Simulation summary

Q: What does vdW-DF-cx give for Bi3InSe6 [R3m]?
A: The cell volume (hexagonal axes) is 823.8 Å³ and the number of formula units Z is 3.